Formula & Symmetry & System & Functional & Remark & Result \\
\hline
neptunium tetrachloride & I4$_1$/amd, #141 & - & r2SCAN+rVV10 & - & site moments (Np) 2.87 μB; site moments (Cl) -0.03 μB \\
MnPt$_9$Au$_2$ & P4/mmm, #123 & - & PBEsol & - & density of states within about 0.4 eV of the Fermi level 0.979 states/eV per atom; spin polarisation near the Fermi level 8.23 %; largest spin moment on one atom 3.662 μB; magnetocrystalline anisotropy (positive for an easy axis) -0.075 meV/atom; magnetocrystalline anisotropy per volume (positive for an easy axis) -0.797 MJ/m³; orbital moment of the most magnetic element 0.032 μB \\
C11H15NO3 & P-1 & - & r2SCAN+rVV10 & - & formation energy -0.29 eV/atom \\
Sr$_6$TeSe$_2$S$_3$ & C2/m, #12 & - & r2SCAN+rVV10 & - & rms displacement at 298 K (Sr, a) 0.096 Å; rms displacement at 298 K (Sr, b) 0.095 Å; rms displacement at 298 K (Sr, c) 0.096 Å; rms displacement at 298 K (Te, a) 0.092 Å; rms displacement at 298 K (Te, b) 0.093 Å; rms displacement at 298 K (Te, c) 0.090 Å \\
ZrTiTe$_3$ & P2$_1$/m, #11 & - & r2SCAN+rVV10 & - & magnetic moment 0.00 μB/atom \\
Cs$_2$Rb$_2$PtO$_4$ & C2/m, #12 & - & r2SCAN & - & volume 22.7 Å³/atom \\
PdRh2Te6 & P-31m & - & r2SCAN+rVV10 & - & absorption of a small sphere in water (400 to 700 nm) 15 μm²/μm³; absorption of a small sphere in water (700 to 1350 nm) 5.1 μm²/μm³ \\
double half-Heusler Ti2FeNiSb2 & I-42d & - & r2SCAN & - & nearest neighbours (Ti–Fe) 2.51 Å; nearest neighbours (Ni–Sb) 2.54 Å \\
Ac$_3$Al$_4$Si$_6$ & P-3m1, #164 & - & r2SCAN & - & unscreened plasma energy of free electrons 3.90 eV; least unscreened plasma energy over polarisations 0.99 eV; lowest plasmon 13.70 eV; sunlight absorbed by an opaque piece 48 %; daylight through a 10 nm film 29 %; width of hyperbolic range 0.12 eV \\
BaSiAs2 & I-42d & - & HSE06 & - & calculated least direct gap 1.09 eV; calculated band gap with spin-orbit coupling 1.08 eV \\
MgHf$_2$In & P4/mmm, #123 & - & r2SCAN & - & plasma frequency 4.53 eV; rms Fermi velocity 4.41 ×10⁵ m/s; resistivity times mean free path 11.4 ×10⁻¹⁶ Ω m²; lowest plasma frequency 3.60 eV; highest plasma frequency 4.93 eV; resistivity times mean free path along best axis 9.90 ×10⁻¹⁶ Ω m² \\
CaRhO$_3$ & P6$_3$22, #182 & - & r2SCAN & - & states at the Fermi level 0.30 per eV per atom \\
Ca$_3$MgPd$_8$ & Cm, #8 & neutral magnesium on the palladium site (MgPd) (site 3 of 4), supercell of 36 atoms & HSE06 & - & density of states within about 0.4 eV of the Fermi level 0.320 states/eV per atom \\
TiTaSbO$_6$ & P-31c, #163 & - & r2SCAN & - & field gradient Vzz (Ti) 0.82 ×10²¹ V/m²; field gradient's asymmetry (Ti) 0.00; quadrupole coupling size (Ti) 4.88 MHz; highest NQR line (Ti) 1.05 MHz; field gradient Vzz (Ta) 10.9 ×10²¹ V/m²; field gradient's asymmetry (Ta) 0.00 \\
SrPb$_3$Br$_8$ & R-3m, #166 & - & HSE06 & - & calculated layer band gap 3.89 eV \\
SrNiAsH & P4/nmm, #129 & - & r2SCAN & - & resistivity times mean free path along worst axis 332 ×10⁻¹⁶ Ω m² \\
Th3ZrC4 & R-3m & (01-18) surface & r2SCAN & - & surface energy 0.88 J/m2 \\
Pb2Pt2SSe3 & P4mm & - & PBEsol & without LO-TO splitting & highest zone-center phonon 325 cm-1 \\
Sc3As2 & Pnma & - & r2SCAN & - & absorption of a small sphere in water (400 to 700 nm) 12 μm²/μm³; absorption of a small sphere in water (700 to 1350 nm) 7.8 μm²/μm³ \\
CoIn4 & Pm-3m & - & r2SCAN & - & density of states within about 0.2 eV of the Fermi level 0.413 states/eV per atom; Drude plasma energy (mean over directions) 4.477 eV; resistivity times mean free path, ρλ (mean over directions) 16.67 10⁻¹⁶ Ω m² \\
CoPd$_2$Pt$_8$ & C2/m, #12 & - & r2SCAN & - & states at Fermi level with spin-orbit coupling 1.23 per eV per atom \\
La2LuNi2 & Cmmm & - & HSE06 & - & lowest optical phonon at the zone centre (negative if imaginary) 74.93 cm⁻¹ \\
TlFeMo$_2$O$_8$ & P-3m1, #164 & - & r2SCAN+U & - & energy above hull 8 meV/atom; density 4.65 g/cm³; formation energy with spin-orbit coupling -1.776 eV/atom \\
La$_2$YCuO$_6$ & P2/m, #10 & - & MS-PBEl & - & hole mass (harmonic mean over directions) 2.443 m_e \\
LaYNi$_2$Al$_4$ & Amm2, #38 & - & r2SCAN & - & states at the Fermi level per eV per atom of its element (La 5d) 0.82; states at the Fermi level per eV per atom of its element (La 4f) 0.057; states at the Fermi level per eV per atom of its element (Y 4d) 0.65; states at the Fermi level per eV per atom of its element (Ni 3d) 0.28; states at the Fermi level per eV per atom of its element (Al 3p) 0.32 \\
MnPdPt4 & C2/m & - & PBEsol & not the ground state & formation energy -0.16 eV/atom \\
Ba2CoMoO6 & Fm-3m & - & r2SCAN+U & - & calculated least direct gap 2.19 eV \\
La$_3$YN$_4$ & P2/c, #13 & - & r2SCAN & - & calculated band gap 0.39 eV \\
Ca12Pd6Sn & Im-3 & - & r2SCAN & - & field gradient Vzz (Ca) 1.85 ×10²¹ V/m²; field gradient's asymmetry (Ca) 0.15; quadrupole coupling size (Ca) 1.82 MHz; highest NQR line (Ca) 0.390 MHz; field gradient Vzz (Pd) 5.57 ×10²¹ V/m²; field gradient's asymmetry (Pd) 0.56 \\
PtPd$_2$Li & P4/mmm, #123 & - & r2SCAN & - & resistivity from phonons at 300 K (in the basal plane) 13.33 μΩ cm; resistivity from phonons at 300 K (along c) 9.544 μΩ cm; electron-phonon coupling constant λ 0.377; electrons' mean free path at 300 K 10.08 nm \\
Tb$_3$SbO$_7$ & Cmcm, #63 & - & HSE06 & 4f levels left out & calculated least direct gap 4.99 eV; calculated band gap with spin-orbit coupling 4.67 eV; calculated least direct gap with spin-orbit coupling 4.99 eV \\
NaAgNpCl6 & P-31c & - & r2SCAN+U & - & calculated band gap 1.92 eV \\